Computed values

- Sr₂ZnP₂ (space group Cmc2₁, No. 36), antisite P on the Zn sublattice: DFT-HSE06 (remark: further charges may be stable) transition level above valence band (+3/+1) 0.13 eV, transition level below conduction band (+3/+1) 1.42 eV, transition level above valence band (+1/-1) 0.65 eV, transition level below conduction band (+1/-1) 0.89 eV, transition level above valence band (-1/-3) 1.43 eV, transition level below conduction band (-1/-3) 0.12 eV
- anatase TiO2 (space group I41/amd), Y on Ti's site next to interstitial H: DFT-r2SCAN transition level above valence band (+1/0) 0.17 eV
- SrY2O4 (space group Cmcm), O vacancy, site 4c at 0 0.45 0.25: DD-RSH-CAM (remark: further charges may be stable) transition level above valence band (+2/+1) 3.85 eV, transition level below conduction band (+2/+1) 2.32 eV, transition level above valence band (+1/0) 5.40 eV, transition level below conduction band (+1/0) 0.77 eV
- Na3Sn2ClF6 (space group R-3c), Mg on Na's site, site 6b at 0 0 0: r2SCAN with HSE06 band edges transition level above valence band (+1/0) 3.03 eV, transition level below conduction band (+1/0) 1.21 eV
- quartz (silicon(IV) oxide) (space group P3₂21, No. 154), F incorporated on the O sublattice complexed with F in an interstitial position: DFT-r2SCAN transition level above valence band (0/-2) 6.18 eV
- AgCd₂GaSe₄ (space group I-42m, No. 121), antisite Cd on the Ag sublattice: r2SCAN+rVV10 with HSE06 band edges (remark: further charges may be stable) transition level above valence band (+1/0) 1.43 eV, transition level below conduction band (+1/0) 0.01 eV
- Ba3SrO4 (space group Cmmm), K on Ba's site, site 2a at 0 0 0: r2SCAN with HSE06 band edges (remark: further charges may be stable) transition level above valence band (0/-1) 0.20 eV, transition level below conduction band (0/-1) 3.20 eV
- dolomite (calcium magnesium dicarbonate), Li incorporated on the Mg sublattice: DFT-HSE06 (remark: further charges may be stable) transition level above valence band (0/-1) 0.76 eV, transition level below conduction band (0/-1) 6.45 eV
- normal spinel dimagnesium titanate (space group Fd-3m, No. 227), O monovacancy: r2SCAN with HSE06 band edges transition level above valence band (+2/+1) 2.43 eV, transition level below conduction band (+2/+1) 3.87 eV, transition level above valence band (+1/0) 4.22 eV, transition level below conduction band (+1/0) 2.08 eV
- h-boron nitride (space group P6₃/mmc, No. 194), Be incorporated on the B sublattice complexed with Be incorporated on the B sublattice: DFT-r2SCAN transition level above valence band (+1/0) -0.21 eV, transition level above valence band (0/-1) 0.61 eV, transition level above valence band (-1/-2) 1.87 eV
- molybdic anhydride (space group Pna2₁, No. 33), F incorporated on the O sublattice, 4a site at (0.25, 0.27, 0.04): DD-RSH-CAM (remark: further charges may be stable) transition level above valence band (+1/0) 3.23 eV, transition level below conduction band (+1/0) 0.67 eV
- Na₃Cd₂AsO₆ (space group C2/m, No. 12), Si incorporated on the As sublattice: r2SCAN with HSE06 band edges (remark: further charges may be stable) transition level above valence band (0/-1) 1.42 eV, transition level below conduction band (0/-1) 1.55 eV